* amorphous 86.6SiO<sub>2</sub>-10.3MgO-3.1P<sub>2</sub>O<sub>5</sub> (mol%): r2SCAN+rVV10 (remark: a learned potential made the glass) density 2.32 g/cm3
* CaLa<sub>2</sub>CuAl<sub>3</sub>Ge<sub>2</sub> in Amm2: AM05 calculated VBM–CBM gap 0.00 eV
* Sr<sub>2</sub>Cu<sub>2</sub>SbP in P-6m2: HSE06 hybrid DFT calculated VBM–CBM gap 0.17 eV
* BaCa<sub>2</sub>Zn<sub>2</sub>Ge<sub>2</sub> in R-3m: r2SCAN meta-GGA cell volume per atom 25.0 Å³/atom